Calculations on CuAu I ([001] axis strained by -2.4%, remaining dimensions unchanged) with r²SCAN (remark: without LO-TO splitting) yield an ω_max(Γ) of 206 cm⁻¹.

With r²SCAN with spin–orbit coupling, we obtain for conduction-band electrons in ordered Hf0.875Ti0.125O2 (P1, no. 1) (remark: The electrons are so heavy that they may hop rather than move in bands, which the calculation assumes) a peak relaxation-time-normalized power factor at 300 K of 4.0 ×10¹⁰ W/(m K² s), a peak relaxation-time-normalized power factor at 600 K of 3.8 ×10¹⁰ W/(m K² s) and a peak relaxation-time-normalized power factor at 900 K of 3.1 ×10¹⁰ W/(m K² s).

With r²SCAN, we obtain for SrIrIn3Ga (Pmma) an atomic volume of 22.8 Å^3/atom.

Calculations on bismuth at the magnesium position (site 1 of 3) in Zn2CdMg3S6 (Cm, no. 8) (sublattice concentration 1/9) with r²SCAN+D3(BJ) yield a theoretical largest spacing between adjacent energy levels near the Fermi level of 1.262 eV and a theoretical HOMO-LUMO gap of 0.905 eV.

With r²SCAN+rVV10, we obtain for TcMoBr7 (P-1, no. 2) a mass density of 4.92 g/cc, an energy relative to the most stable decomposition products of 4 meV/atom and a cohesive energy (E_coh) of 3.21 eV/atom.

With r²SCAN, we obtain for Ca3In2Ga4 (P3m1) a shear modulus G of 40.1 GPa, an elastic modulus of 95.2 GPa, a Poisson's ratio ν of 0.19, a mass density of 5.03 g/cc, a bulk modulus (K) of 49.7 GPa and a universal anisotropy of 0.35.

Calculations on Y2TiMoCSi2 (Cm) with HSE06 yield an E_f of -0.72 eV/atom.

With r²SCAN+rVV10 with HSE06 band edges, we obtain for a zinc antisite on the indium site in InZnGeAs3 (Cm, no. 8) an ε(0/-1) − Ev of 0.05 eV and an Ec − ε(0/-1) of 0.26 eV.

With PET-MAD-S 1.6 (machine-learned potential), we obtain for Bi4Pt4Ti2Hf (I-42m, no. 121) a bulk modulus of 99 GPa.

With HSE06, we obtain for AlNaH2 (Pm, no. 6) a theoretical smallest direct gap of 1.85 eV and a theoretical electronic band gap Eg with SOC included of 1.25 eV.

Calculations on NaO (P63/mmc) with PBE0 yield a theoretical lowest direct band-gap energy E_dir of 4.625 eV.

With r²SCAN+rVV10, we obtain for NaSmSe2 (R-3m) an electron effective mass mn* (density of states) of 1.2 m_e, an effective density of states in the conduction band at 300 K of 3.5e+19 cm⁻³, a spacing of the two lowest CBs of 2.43 eV, a hole mass of 1.0 m_e, a mdh* of 2.1 m_e and a valence band effective density of states Nv at 300 K of 7.7e+19 cm⁻³.

With QSGW, we obtain for ordered Ga0.5Al0.5N (P-4m2, no. 115) (remark: doubtful: the differences between the cells may be largely numerical noise or rounding) a theoretical band gap of 5.04 eV.

Calculations on PtW3 (Pm-3n, no. 223) (lattice fixed to that of Cr3Pt) with r²SCAN yield a density of states within about 0.2 eV of the Fermi energy of 0.604 states/eV per atom.

With HSE06, we obtain for an interstitial hydrogen atom in HgAg2GeS4 (I-42m, no. 121) an ε(+1/0) − Ev of 1.22 eV and an Ec − ε(+1/0) of 0.01 eV.

Calculations on C2H6TeSBr4 (P-1, no. 2) with r²SCAN+rVV10 yield a formation energy relative to the convex hull of 2 meV/atom, a cohesive energy (E_coh) of 3.20 eV/atom, a mass density of 3.30 g/cc and a heat of formation with spin-orbit effects included of -0.276 eV/atom.